Computed values

Crystal; Space group; System; Method; Result
Ba2LaIn3; Cmmm, no. 65; -; r2SCAN meta-GGA; "states at the Fermi level per eV per atom of its element (Ba 5d) 0.31; states at the Fermi level per eV per atom of its element (La 5d) 0.53; states at the Fermi level per eV per atom of its element (La 4f) 0.069; states at the Fermi level per eV per atom of its element (In 5s) 0.037; states at the Fermi level per eV per atom of its element (In 5p) 0.40"
G-phase Mg6Ni16Si7; -; -; r2SCAN meta-GGA; "colour CIELAB (L*) 81; colour CIELAB (a*) 1; colour CIELAB (b*) 9; colour CIELAB (C*) 9"
KNaWCl6; P-31c, no. 163; -; r²SCAN+U+rVV10; volume 28 Å³/atom
La3Cu3Zn; Cmcm, no. 63; -; r2SCAN meta-GGA; mean energy of a set of vacancies 0.91 eV
LaPt2Zn4; P42/mnm, no. 136; -; r2SCAN meta-GGA; "shear modulus 27.2 GPa; Young's modulus 75.6 GPa; Poisson ratio 0.39; density 10.7 g/cm³; hydrostatic bulk modulus 112 GPa; universal anisotropy index 0.32"
CaIrGe2Si; I4mm, no. 107; -; r2SCAN meta-GGA; "permittivity at 633 nm (ε1) -10; permittivity at 633 nm (ε2) 17"
CsCl-type sodium hydride; -; -; r²SCAN with spin–orbit coupling; "valence spin splitting 0.00 meV; valence spin splitting coefficient α 0.00 eV Å; conduction spin splitting 0.00 meV; conduction spin splitting coefficient α 0.00 eV Å"
Ru6ZnSi5; C2/m, no. 12; neutral antisite Zn on the Si sublattice (ZnSi) (site 2 of 3), 24 atoms per supercell; r2SCAN meta-GGA; "mean outward shift of the defect site's first shell of neighbours 0.065 Å; largest shift of a host atom 0.086 Å"
Fr3CrF6; Fm-3m, no. 225; -; r²SCAN with spin–orbit coupling; orbital moments (spins along a, Cr) -0.028 μB
Sr4CaZn; P4/mmm; -3.6% biaxial strain in the (001) plane; AM05; computed band gap 0.0 eV
KMnCrO4F; Pna21, no. 33; -; HSE06 hybrid DFT; computed least direct gap 1.86 eV
marokite-type manganese(II,III) oxide; -; -; r²SCAN+U; "rms displacement at 298 K (Mn, a) 0.075 Å; rms displacement at 298 K (Mn, b) 0.070 Å; rms displacement at 298 K (Mn, c) 0.077 Å; rms displacement at 298 K (O, a) 0.084 Å; rms displacement at 298 K (O, b) 0.076 Å; rms displacement at 298 K (O, c) 0.077 Å"